Simulation summary

* orthorhombic AuLaSrSeS2 (Cmcm, orthorhombic): r2SCAN+rVV10 distance to the convex hull 104 meV/atom, cohesive energy 4.93 eV/atom, density 6.14 g/cc, E_form (SOC) -1.792 eV/atom
* orthorhombic VO (Pmmn, orthorhombic): r2SCAN+U distance to the convex hull 0.0 meV/atom, density 5.55 g/cc [lab value: VO (Fm-3m): density 5.76 g/cm³ (288 to 298 K)]
* Cs3Pb2I4Cl3 (Imm2): r2SCAN+rVV10 distance to the convex hull 41 meV/atom, cohesive energy 3.05 eV/atom, density 4.40 g/cc, E_form (SOC) -1.478 eV/atom
* tetragonal Ba4SbSe2Br (I4/mmm, tetragonal): r2SCAN+rVV10 distance to the convex hull 34 meV/atom, cohesive energy 4.40 eV/atom, density 4.89 g/cc, E_form (SOC) -2.075 eV/atom
* monoclinic Ba2P7Cl (P21/m, monoclinic): r2SCAN+rVV10 distance to the convex hull 0.0 meV/atom, cohesive energy 4.06 eV/atom, density 3.47 g/cc
* hexagonal Sr3Na3Sb2P (P-62m, hexagonal): r2SCAN+rVV10 distance to the convex hull 17 meV/atom, cohesive energy 3.04 eV/atom, density 3.79 g/cc, E_form (SOC) -1.002 eV/atom
* trigonal CdTlSbCl6 (P312, trigonal): r2SCAN+rVV10 distance to the convex hull 56 meV/atom, cohesive energy 2.79 eV/atom, density 3.94 g/cc, E_form (SOC) -1.173 eV/atom
* ZnCoGeO4 (P4122): r2SCAN+U distance to the convex hull 30 meV/atom, density 5.91 g/cc
* C30H40CoN6 (P-1): r2SCAN+rVV10 distance to the convex hull 121 meV/atom, cohesive energy 4.74 eV/atom, density 1.34 g/cc
* orthorhombic BiLa3S6 (Cmc21, orthorhombic): r2SCAN+rVV10 distance to the convex hull 52 meV/atom, cohesive energy 5.34 eV/atom, density 4.98 g/cc, E_form (SOC) -1.941 eV/atom
* cubic RhBaCsH6 (F-43m, cubic): r2SCAN distance to the convex hull 7 meV/atom, cohesive energy 2.98 eV/atom, density 4.29 g/cc
* NaUP3O11 (P21/c): r2SCAN distance to the convex hull 0.0 meV/atom, cohesive energy 5.60 eV/atom, density 3.92 g/cc, E_form (SOC) -2.604 eV/atom
* BaZr4(AsO4)6 (R-3): r2SCAN distance to the convex hull 0.0 meV/atom, cohesive energy 5.48 eV/atom, density 3.90 g/cc
* rhombohedral Ga2MgSe4 (R-3m, rhombohedral): r2SCAN+rVV10 distance to the convex hull 11 meV/atom, cohesive energy 3.58 eV/atom, density 4.74 g/cc
* Na4CrSbO6 (C2): r2SCAN+U distance to the convex hull 0.0 meV/atom, density 4.46 g/cc, E_form (SOC) -2.027 eV/atom
* SrPd4F12 (Im-3): r2SCAN distance to the convex hull 55 meV/atom, cohesive energy 3.60 eV/atom, density 4.68 g/cc
* triclinic C32H34 (P-1, triclinic): r2SCAN+rVV10 distance to the convex hull 123 meV/atom, cohesive energy 4.98 eV/atom, density 1.28 g/cc
* monoclinic Co2TeO3 (C2/c, monoclinic): r2SCAN+U distance to the convex hull 250 meV/atom, density 5.79 g/cc, E_form (SOC) -0.886 eV/atom
* triclinic MoNb2O8 (P1, triclinic): r2SCAN distance to the convex hull 14 meV/atom, cohesive energy 6.33 eV/atom, density 4.39 g/cc
* Li2SiSe3 (Cmc21): r2SCAN distance to the convex hull 9 meV/atom, cohesive energy 3.57 eV/atom, density 3.35 g/cc
* trigonal VZnSrF6 (P312, trigonal): r2SCAN+U distance to the convex hull 32 meV/atom, density 4.04 g/cc
* trigonal RuCaNaCl6 (P-31c, trigonal): r2SCAN+rVV10 distance to the convex hull 35 meV/atom, cohesive energy 3.74 eV/atom, density 2.87 g/cc
* monoclinic C4H8N6 (P21/c, monoclinic): r2SCAN+rVV10 distance to the convex hull 265 meV/atom, cohesive energy 4.33 eV/atom, density 1.48 g/cc
* monoclinic Ag2K2TeO6 (C2/m, monoclinic): r2SCAN distance to the convex hull 19 meV/atom, cohesive energy 3.46 eV/atom, density 4.94 g/cc, E_form (SOC) -1.023 eV/atom